DFT results

Crystal; Space group; Method; Result; experimental value
Ti2IrPt; P4/mmm; r2SCAN meta-GGA; "energy above the convex hull 26 meV/atom; cohesive energy E_c 6.50 eV atom⁻¹; D(E_F) 0.75 per eV per atom; Sommerfeld parameter γ from the bare DOS at E_F 7.08 mJ/(mol K²); crystallographic density D_x 13.23 g/cc; DFT+SOC formation energy -0.946 eV atom⁻¹"; -
CaZn2GaAl; I-4m2; r2SCAN meta-GGA; "energy above the convex hull 25 meV/atom; cohesive energy E_c 2.65 eV atom⁻¹; D(E_F) 0.34 per eV per atom; Sommerfeld parameter γ from the bare DOS at E_F 4.00 mJ/(mol K²); crystallographic density D_x 4.73 g/cc"; -
CoIr3; Pm-3m; PBEsol+DMFT; electronic specific-heat coefficient γ 16.960 mJ/(mol K²); -
Eu2RhPdGa4; Amm2; r2SCAN meta-GGA; "energy above the convex hull 36 meV/atom; cohesive energy E_c 3.86 eV atom⁻¹; D(E_F) 0.76 per eV per atom; Sommerfeld parameter γ from the bare DOS at E_F 14.40 mJ/(mol K²); crystallographic density D_x 8.18 g/cc"; -
CoAl3; Cmcm; r2SCAN meta-GGA; "minimum optical phonon frequency ω_min at the Γ point (imaginary modes negative) 163.5 cm⁻¹; isotropically averaged linear thermal expansion coefficient (TEC) at 300 K 12.33 ×10⁻⁶ K⁻¹; thermodynamic Grüneisen parameter γ_th at 300 K 1.824; isobaric heat capacity C_p at T = 300 K 90.44 J/(mol K); third-law entropy at 298.15 K 95.68 J/(mol K)"; -
PaHTe; P-6m2; r2SCAN meta-GGA; "energy above the convex hull 0.0 meV/atom; cohesive energy E_c 4.50 eV atom⁻¹; D(E_F) 0.22 per eV per atom; Sommerfeld parameter γ from the bare DOS at E_F 1.56 mJ/(mol K²); crystallographic density D_x 9.65 g/cc; DFT+SOC formation energy -0.828 eV atom⁻¹"; -
RbLiCrO4; P31c; r2SCAN meta-GGA; "constant-volume heat capacity at 50 K 41.3 J/(mol K); constant-volume heat capacity at 100 K 70.0 J/(mol K); constant-volume heat capacity at 200 K 107.8 J/(mol K); constant-volume heat capacity at 298 K 129.5 J/(mol K); constant-volume heat capacity at 600 K 158.2 J/(mol K); constant-volume heat capacity at 1000 K 168.0 J/(mol K)"; -
Cr3AlC; Pm-3m; r2SCAN meta-GGA; "cohesive energy E_c 4.36 eV atom⁻¹; D(E_F) 0.39 per eV per atom; Sommerfeld parameter γ from the bare DOS at E_F 4.60 mJ/(mol K²); crystallographic density D_x 5.28 g/cc"; -
Nb2AlC; R-3m; PBEsol+DMFT; electronic specific-heat coefficient γ 5.488 mJ/(mol K²); Nb2AlC (MAX phase, P63/mmc): Sommerfeld coefficient 6 mJ/(mol K²) (low-temperature heat capacity)
Ag2HgGeS4; Pc; r2SCAN+rVV10, harmonic; "r²SCAN maximum phonon frequency ω_max 398 cm⁻¹; r2SCAN vibrational entropy at 298 K 312.8 J/(mol K); frequency of the most unstable phonon mode from r2SCAN (negative, or 0 if all modes are stable) 0 cm⁻¹; r2SCAN Ag-projected mean phonon frequency ⟨ω⟩ 69 cm⁻¹; r²SCAN average force constant of silver 48 N/m"; -
Sc5MgNi6; Immm; r2SCAN meta-GGA; "energy above the convex hull 20 meV/atom; cohesive energy E_c 4.56 eV atom⁻¹; D(E_F) 0.60 per eV per atom; Sommerfeld parameter γ from the bare DOS at E_F 17.0 mJ/(mol K²); crystallographic density D_x 5.43 g/cc"; -
TiPt3Al5; Imm2; PBEsol+DMFT; electronic specific-heat coefficient γ 13.851 mJ/(mol K²); -
NbSb; P2_13; PBEsol+DMFT; electronic specific-heat coefficient γ 4.636 mJ/(mol K²); -
MgGaSn2; P4/mmm; r2SCAN meta-GGA; "energy above the convex hull 182 meV/atom; cohesive energy E_c 2.69 eV atom⁻¹; D(E_F) 0.39 per eV per atom; Sommerfeld parameter γ from the bare DOS at E_F 3.68 mJ/(mol K²); crystallographic density D_x 5.90 g/cc; DFT+SOC formation energy 0.078 eV atom⁻¹"; -
YScSb2; R-3m; r2SCAN meta-GGA; third-law entropy at 298.15 K 150.32 J/(mol K); -
Ca3PdZn; P2_1/m; r2SCAN meta-GGA; "energy above the convex hull 36 meV/atom; cohesive energy E_c 2.76 eV atom⁻¹; D(E_F) 0.64 per eV per atom; Sommerfeld parameter γ from the bare DOS at E_F 7.60 mJ/(mol K²); crystallographic density D_x 3.55 g/cc"; -